Simulation summary

r2SCAN predicts that Ca₂ZnMoO₆ (R3) (calculated at 300 K) has a median free path (heat carriers) of 14 nm, a median speed (heat carriers) of 3.0 km/s and a median lifetime (heat carriers) of 4.4 ps. r²SCAN+rVV10 with HSE06 band edges predicts that RbF(100) on a CaS(100) substrate, coincidence cell 2 has a valence offset (film less substrate) of -4.00 eV and a conduction offset (film less substrate) of 0.344 eV. HSE06 gives PdZn₃N (Pm3̄m) a lowest optical phonon at the zone centre (negative if imaginary) of -57.24 cm⁻¹. r2SCAN gives KNaZnH4 (P21/m) an energy of formation of -0.28 eV per atom.